monoclinic Sc5TiAs6 (scandium titanium arsenide) (C2/m, #12) | DFT-r2SCAN | volume-specific absorption cross-section σ_abs/V of a small sphere in H₂O (400–700 nm) 13 μm²/μm³ | volume-specific absorption cross-section σ_abs/V of a small sphere in H₂O (700–1350 nm) 5.8 μm²/μm³
Ca12Zn6Ga (Im-3) | DFT-r2SCAN | volume-specific absorption cross-section σ_abs/V of a small sphere in H₂O (400–700 nm) 38 μm²/μm³ | volume-specific absorption cross-section σ_abs/V of a small sphere in H₂O (700–1350 nm) 5.4 μm²/μm³
tetragonal ScAg2Bi intermetallic (P4/mmm, #123) | DFT-r2SCAN | volume-specific absorption cross-section σ_abs/V of a small sphere in H₂O (400–700 nm) 15 μm²/μm³ | volume-specific absorption cross-section σ_abs/V of a small sphere in H₂O (700–1350 nm) 5.5 μm²/μm³
orthorhombic Ba2CuGa5 intermetallic (Cmcm, #63) | DFT-r2SCAN | volume-specific absorption cross-section σ_abs/V of a small sphere in H₂O (400–700 nm) 14 μm²/μm³ | volume-specific absorption cross-section σ_abs/V of a small sphere in H₂O (700–1350 nm) 4.9 μm²/μm³
tetragonal LiSr2Pd4As3 (lithium strontium palladium arsenide) (P-4m2, #115) | DFT-r2SCAN | volume-specific absorption cross-section σ_abs/V of a small sphere in H₂O (400–700 nm) 23 μm²/μm³ | volume-specific absorption cross-section σ_abs/V of a small sphere in H₂O (700–1350 nm) 10 μm²/μm³